DFT results

| compound | theory | remark | ΦBn [eV] | ΦBp [eV] |
|---|---|---|---|---|
| Hf2Si on Ga2AsP(001) | r²SCAN with HSE06 band edges | this method failed its lab check | 1.02 | 0.79 |
| Si(110)–Pt2Si interface, with segregated B | r²SCAN with HSE06 band edges | this method failed its lab check | 0.92 | 0.20 |
| Pm-3m HfRu(110) on top of R-3m B6As(10-11) | r²SCAN+rVV10 with HSE06 band edges | this method failed a lab check: a barrier's change between two metals on one substrate | 1.30 | 2.09 |
| O-terminated diamond(110)–NiSi interface | r²SCAN with HSE06 band edges | this method failed its lab check | 4.12 | 1.17 |